1. Zr2PtNi2 [No. 127]: DFT-PBEsol conventional cell volume (10 atoms) 154.2 Å³, volume per atom 15.42 Å³